First-principles data

RbSm(CO3)2 [C2/c] was studied in r2SCAN, where its isochoric specific heat at 298 K equals 0.458 J/(g K).
Within r2SCAN, YSc(BO3)2 [R-3] is found to have an isochoric specific heat at 298 K of 0.633 J/(g K).
zircon-type scandium arsenate was studied in r2SCAN, where its isochoric specific heat at 298 K equals 0.584 J/(g K).
Within r2SCAN, orthorhombic dysprosium aluminate is found to have an isochoric specific heat at 298 K of 0.380 J/(g K).
Within r2SCAN, CdSO4·H2O [P2_1/c] is found to have an isochoric specific heat at 298 K of 0.572 J/(g K).
Within r2SCAN+rVV10, Be2(BO3)(OH)·H2O [P1] is found to have an isochoric specific heat at 298 K of 1.09 J/(g K).
calcium tartrate (CaH4C4O6) [C222_1] was studied in r2SCAN, where its isochoric specific heat at 298 K equals 0.920 J/(g K).
NaBa4Sb3O12 [Im-3m] was studied in r2SCAN, where its isochoric specific heat at 298 K equals 0.361 J/(g K).
Within r2SCAN+rVV10, CsPrHgSe3 [Cmcm] is found to have an isochoric specific heat at 298 K of 0.205 J/(g K).
Cu(SCN)2 [P-1] was studied in r2SCAN+rVV10, where its isochoric specific heat at 298 K equals 0.716 J/(g K).
CsTl2CdCl5 [I4/mcm] was studied in r2SCAN+rVV10, where its isochoric specific heat at 298 K equals 0.262 J/(g K).
SnP2S6 [R3] was studied in r2SCAN+rVV10, where its isochoric specific heat at 298 K equals 0.508 J/(g K).
Within r2SCAN+U, ZnInMoO4 [Imma] is found to have an isochoric specific heat at 298 K of 0.404 J/(g K).
Within r2SCAN+rVV10, potassium tetrathiophosphate (K3PS4) [Pnma] is found to have an isochoric specific heat at 298 K of 0.647 J/(g K).
1T-zirconium diselenide [P-3m1] was studied in r2SCAN+rVV10, where its isochoric specific heat at 298 K equals 0.286 J/(g K).
BiAsS3 [Pnma] was studied in r2SCAN+rVV10, where its isochoric specific heat at 298 K equals 0.307 J/(g K).